Formula; Space group; Case; Theory; Result
SrLi₆F₈; R3̄, #148; -; PBEsol; V/N 10.6 Å³ per atom
BaNi₅; P6/mmm, #191; -; r2SCAN; V/N 14.9 Å³ per atom
AuSn5Sb4; I4/mmm; -; r2SCAN+rVV10; N(EF) including spin-orbit coupling 0.46 per eV per atom
HoAuPb; F4̄3m, #216; -; r2SCAN; "plasma energy 0.35 eV; r.m.s. Fermi speed 2.24 ×10⁵ m/s"
Ta₅W₁₁; Pm, #6; -; PBEsol; "modulus of elasticity in shear 127 GPa; Young's modulus (Y) 332 GPa"
trigonal BeF₂ (101̄0) deposited on ferroelectric orthorhombic HfO₂ (110); -; -; r2SCAN+rVV10 with HSE06 band edges; "valence-band offset (BeF₂ minus HfO₂) -3.06 eV; conduction-band offset (BeF₂ minus HfO₂) 1.96 eV"
Nd[B(OH)₄](SO₄)·2H₂O; P2₁/m, #11; -; r2SCAN+rVV10; V/N 9.3 Å³ per atom
Zr₃VZn₈; R3m, #160; -; r2SCAN + spin-orbit coupling; "orbital contribution to the V magnetic moment with spins oriented along the c axis -0.036 μB; μ_orb of V (spins ∥ a) -0.038 μB"
KInBr4; Pnna; Sn on In's site; r2SCAN+rVV10 with HSE06 band edges; emission linewidth at room temperature for hole capture by the 0 charge state 0.55 eV
La₂CuSi₃; Fmmm, #69; -; r2SCAN; "real dielectric function ε1(633 nm) 2.3; dielectric loss factor ε″ at 633 nm wavelength 18"
Np(IO3)4; P42/n; -; r2SCAN+rVV10; electron effective mass along [001] 13 mₑ
K₃Pt₂O₄; Cmcm, #63; -; r2SCAN; "K RMS displacement per axis at 298 K 0.127 Å; Pt RMS displacement per axis at 298 K 0.092 Å; O RMS displacement per axis at 298 K 0.115 Å"